| Formula | Space group | Theory | Remark | Result |
|---|---|---|---|---|
| LiBiSb | F-43m | LDA | - | unit cell volume 291.8 Å³; number of formula units Z 4 |
| chalcopyrite CuAlSe2 | I-42d | r2SCAN+rVV10 | - | unit cell volume (Z = 4) 341.8 Å³ |
| ZrCuSi2 | P4/nmm | PET-OMat-S (machine-learned potential) | - | unit cell volume 124.4 Å³; number of formula units Z 2 |
| Fr2AsOF5 | I4mm | r2SCAN+D4 | - | conventional cell volume (18 atoms) 385.5 Å³ |
| NbSi2C3 | Imm2 | PBEsol | - | unit cell volume (12 atoms) 137.8 Å³ |
| Zn2Cd2SSeTe2 | Pmm2 | r2SCAN | - | cell volume (8 atoms) 222.1 Å³; volume per atom 27.76 Å³ |
| In4PAs2Sb | P-4m2 | r2SCAN-L | - | cell volume V (8 atoms) 236.6 Å³; volume per atom 29.57 Å³ |
| La4Mo6O23Te | P1 | r2SCANh | - | cell volume 533.8 Å³; number of formula units Z 1 |
| Cr2V3Se6 | R-3 | r2SCAN | - | unit cell volume (hexagonal axes, Z = 3) 627.7 Å³; volume per atom 19.02 Å³ |
| RhNiCu2 | Pmm2 | LDA | doubtful | volume of the conventional unit cell (Z = 1) 45.66 Å³ |
| SrCaAl4O8 | P2_1 | r2SCAN | - | conventional cell volume 367.1 Å³; number of atoms in the cell 28 |
| Ta4W2Mo3 | P-3m1 | EAM (force field) | - | unit-cell volume 149.9 Å³; number of formula units Z 1 |